| formula | symmetry | functional | remark | result |
|---|---|---|---|---|
| RbCs2Cu3P2 | R-3m | PET-OMat-S+D3(BJ) (machine-learned potential) | - | conventional cell volume (hexagonal axes, 24 atoms) 648.5 Å³ |
| Ba1 Bi1 K1 O6 Sn1 | No. 216 | r2SCAN | - | conventional cell volume (40 atoms) 574.0 Å³; volume per atom 14.35 Å³ |
| Ge1 Si2 | No. 138 | r2SCAN | - | conventional cell volume (12 atoms) 258.2 Å³ |
| Cl7 Cr1 Li1 Mo1 | No. 13 | r2SCAN | - | conventional cell volume 544.8 Å³; number of formula units Z 2 |
| KCd4P3 | R-3m | r2SCAN+rVV10 | - | conventional cell volume (hexagonal axes, Z = 3) 577.4 Å³ |
| CsHgBr3 | P63/mmc | PBEsol | - | conventional cell volume 345.3 Å³; number of formula units Z 2; volume per atom 34.53 Å³ |
| Cu1 Fe2 Ni1 | No. 99 | r2SCAN | - | conventional cell volume 45.80 Å³; number of formula units Z 1 |
| B2 YCu | - | AM05 | - | conventional cell volume (Z = 1) 39.30 Å³ |
| Ag9 Pt1 | No. 123 | PBEsol | - | conventional cell volume (10 atoms) 164.3 Å³ |
| petedunnite (CaZnSi$_2$O$_6$) | - | PBEsol | - | conventional cell volume (Z = 4) 443.4 Å³ |
| Ga1 S3 Y4 | No. 139 | r2SCAN | - | conventional cell volume 357.6 Å³; number of atoms in the cell 16 |
| C1 O2 Sn6 | No. 162 | PET-MAD-S 1.6 (machine-learned potential) | doubtful: it relaxed to a cell whose proportions differ from the given one's by over 8% | conventional cell volume (9 atoms) 179.7 Å³ |
| Al5 Mo1 | No. 182 | PBEsol | - | conventional cell volume 181.8 Å³; number of formula units Z 2 |
| As2 Zr1 | No. 62 | PBE | - | conventional cell volume (Z = 4) 232.6 Å³; volume per atom 19.38 Å³ |
| ScPtPdCu | Pmmm | PET-OMat-S (machine-learned potential) | - | conventional cell volume 61.50 Å³; number of formula units Z 1 |
| Nb1 S1 Se1 | No. 160 | PBE+D3(BJ) | - | conventional cell volume (hexagonal axes) 177.1 Å³; number of atoms in the cell 9 |
| Al1 In2 N3 | No. 186 | MACE-MPA-0 (machine-learned potential) | - | conventional cell volume 170.9 Å³; number of formula units Z 2 |
| BaSr5Au4Zn4As8 | C2/m | SevenNet-0 (machine-learned potential) | - | conventional cell volume 1106 Å³; number of formula units Z 2 |
| ordered KNa$_{0.5}$Li$_{0.5}$ZnSe$_2$ | No. 21 | PET-OMAD-S (machine-learned potential) | - | conventional cell volume (20 atoms) 476.9 Å³ |
| C$_{14}$H$_{10}$O$_2$ | No. 2 | r2SCAN+rVV10 | - | conventional cell volume (Z = 2) 474.2 Å³ |
| Ag1 As1 Ga1 P3 Si2 | No. 1 | r2SCAN | - | conventional cell volume (8 atoms) 161.2 Å³ |
| C4H9NO4S | Pc | rVV10 | - | conventional cell volume 357.5 Å³; number of formula units Z 2 |
| tetragonal Fe$_2$B | - | HISS | - | conventional cell volume (12 atoms) 113.4 Å³ |
| Cd1 Mg1 Se2 | No. 156 | PBE | - | conventional cell volume 112.9 Å³; number of formula units Z 1; volume per atom 28.22 Å³ |